Computed values

ZnTlKCl4 (P21/m) by r2SCAN+rVV10 → atomic volume 27.5 Å^3/atom
ordered NaBr0.2I0.8 (I4/mmm) by PBEsol → atomic volume 31.6 Å^3/atom